Simulation summary

Compound, Space group, System, Method, Intrinsic resistivity at 300 K [μΩ·cm], measured
Ti2AlC MAX phase, P63/mmc, +2% biaxial strain in the (0001) plane, DFT-PBEsol, 12.1, unstrained Ti2AlC (P63/mmc): resistivity 39 μΩ cm (300 K)
NiSi2P3, Imm2, -, DFT (r2SCAN), 34.4, -
AlB2-type ScB₂, -, +2.25% shear strain between [11-20] and [1-100], DFT-PBEsol, 7.9, unstrained ScB2 (P6/mmm): resistivity 55 μΩ cm
B1 ZrC, -, -, DFT (r2SCAN), 18.2, resistivity 42 μΩ cm (cubic (A1))